Calculations on vanadium dioxide(R) with vdW-DF yield a unit cell volume of 61.48 Å³ and a number of atoms in the cell of 6. With PBEsol, we obtain for monoclinic indium germanide (In5Ge) [P2/m] a unit cell volume of 146.9 Å³ and a number of atoms in the cell of 6. With SOGGA, we obtain for orthorhombic PbGeSi3 [Imm2] a unit cell volume (Z = 4) of 470.8 Å³ and a volume per atom of 23.54 Å³. With r2SCAN, we obtain for hexagonal Y4As2S3 [P-6m2] a unit cell volume of 229.8 Å³, a number of formula units Z of 1 and a volume per atom of 25.53 Å³. Calculations on monoclinic barium bismuth antimonide (BaBiSb) [P2_1/m] with r2SCAN+rVV10 yield a unit cell volume of 217.6 Å³ and a number of atoms in the cell of 6. Calculations on orthorhombic nickel orthoborate [Pnnm] with revPBE+D3 (remark: D3 may have made this false) yield a unit cell volume of 202.0 Å³ and a number of formula units Z of 2. Calculations on monoclinic LuCsI2Cl2 [C2/c] with r2SCAN+rVV10 yield a unit cell volume of 988.1 Å³ and a number of formula units Z of 4. Calculations on monoclinic Sc-Au-Zn-In compound Sc8Au6ZnIn [C2/m] with r2SCAN yield a unit cell volume of 630.5 Å³ and a number of formula units Z of 2. Calculations on orthorhombic cesium tantalum selenide (CsTaSe3) [Cmc2_1] with r2SCAN+rVV10 yield a unit cell volume of 604.4 Å³ and a number of atoms in the cell of 20. Calculations on tetragonal platinum iridium silicide (Pt3IrSi2) [P-4m2] with OFR2 yield a unit cell volume (6 atoms) of 90.38 Å³ and a volume per atom of 15.06 Å³. Calculations on tetragonal niobium vanadium nitride (Nb4VN5) [I4/mmm] with MACE-MPA-0 (machine-learned potential) yield a unit cell volume (20 atoms) of 212.2 Å³ and a volume per atom of 10.61 Å³. Calculations on cubic krypton [Im-3m] with PET-MAD-S 1.6+D3(BJ) (machine-learned potential) yield a unit cell volume (2 atoms) of 96.88 Å³ and a volume per atom of 48.44 Å³.